With r2SCAN+rVV10, we obtain for R-3c Ga2O3(01-12) with a P3221 SiO2(10-10) overlayer a shortest distance across of 1.64 Å.

Calculations on R-3 ZnPdF6(01-12) with a P-31c Ti3O(10-10) overlayer with r2SCAN+rVV10 yield a shortest distance across of 1.75 Å and an interface dipole of -4.57 eV.

With r2SCAN+rVV10, we obtain for Fm-3m MgO(100) with a Cmcm HfSi2(021) overlayer a shortest distance across of 1.85 Å and an interface dipole of 1.96 eV.

Calculations on I-42d ZnSiAs2(100) with an I-42d MgGeP2(100) overlayer, fit 3 with r2SCAN+rVV10 yield a shortest distance across of 2.31 Å.

Calculations on Pnma NiSi(001) with an I41md NbAs(001) overlayer with r2SCAN+rVV10 yield a shortest distance across of 2.44 Å.

Calculations on Cmc21 Si2N2O(110) with an I41md NbP(001) overlayer with r2SCAN+rVV10 yield a shortest distance across of 2.05 Å.

Calculations on P4/mmm TiAl(101) on F-43m BeTe(110) with r2SCAN+rVV10 yield a shortest distance across of 2.43 Å and an interface dipole of 0.203 eV.

Calculations on P63/mmc K3Sb(10-10) with a Pm-3m ScPd3(110) overlayer with r2SCAN+rVV10 yield a shortest distance across of 2.64 Å and an interface dipole of 2.81 eV.

With r2SCAN+rVV10, we obtain for Pm-3m SrTiO3(110) with a R-3m CuRhO2(10-14) overlayer a shortest distance across of 1.78 Å.

With r2SCAN+rVV10, we obtain for P42/mnm TiO2(100) with a Fddd TiSi2(111) overlayer a shortest distance across of 1.63 Å and an interface dipole of -0.85 eV.

With r2SCAN+rVV10, we obtain for Pnma Sr3GeO(010) with an Ia-3 Sc2O3(100) overlayer a shortest distance across of 1.96 Å.

With r2SCAN+rVV10, we obtain for Fd-3m Si(110) with a P-43m Cu3VSe4(100) overlayer, fit 4 a shortest distance across of 2.38 Å.

With r2SCAN+rVV10, we obtain for P63mc CdS(10-10) with a P21/m MoTe2(001) overlayer a shortest distance across of 3.43 Å and an interface dipole of -0.492 eV.

With r2SCAN+rVV10, we obtain for Pm-3m ZrRu(110) on P212121 BaGeO3(001) a shortest distance across of 2.17 Å and an interface dipole of 2.95 eV.

With r2SCAN+rVV10, we obtain for P-4m2 Si3Ge(210) [diamond structure (310)] with a R-3m PtTe(0001) overlayer a shortest distance across of 2.54 Å and an interface dipole of 0.15 eV.

With r2SCAN+rVV10, we obtain for Fm-3m NaCl(100) with a Pm-3m PrCd(100) overlayer, fit 2 a shortest distance across of 3.15 Å and an interface dipole of 1.20 eV.

With r2SCAN+rVV10, we obtain for P3221 SiO2(10-10) with a R-3m MgCN2(01-12) overlayer a shortest distance across of 1.77 Å.

With r2SCAN+rVV10, we obtain for F-43m BeTe(110) with an I4/mcm TiSb2(110) overlayer a shortest distance across of 2.36 Å and an interface dipole of 0.209 eV.

Calculations on C2/c Ta2O5(110) with a P6/mmm YB2(11-20) overlayer with r2SCAN+rVV10 yield a shortest distance across of 1.50 Å and an interface dipole of -0.626 eV.

Calculations on Pnma Sr3GeO(100) with a Pm-3m Ni3Ge(110) overlayer with r2SCAN+rVV10 yield a shortest distance across of 2.24 Å and an interface dipole of 2.11 eV.

With r2SCAN+rVV10, we obtain for Fddd BaAu2P4(011) with an I41/amd Sn(100) overlayer a shortest distance across of 2.59 Å and an interface dipole of -0.77 eV.

Calculations on P-62m TaN(10-11) on I41/a NbO2(100) with r2SCAN+rVV10 yield a shortest distance across of 1.94 Å and an interface dipole of 0.03 eV.

Calculations on F-43m GaSb(111)A with a P63/mcm Ta5N6(0001) overlayer with r2SCAN+rVV10 yield a shortest distance across of 2.81 Å and an interface dipole of 0.122 eV.

With r2SCAN+rVV10, we obtain for R3c LiNbO3(11-20) with a Fm-3m TaN(100) overlayer a shortest distance across of 1.99 Å.